Computed values

Q: What does PET-OMAD-S (machine-learned potential) give for NaLiBe2Sb2 (P4mm, #99)?
A: The unit cell volume is 117.2 Å³, the number of formula units Z is 1 and the volume per atom is 19.53 Å³.

Q: What does DFT (PBEsol) give for Li2CdSnS3Se (Cm)?
A: The conventional cell volume is 367.6 Å³ and the number of atoms in the cell is 16.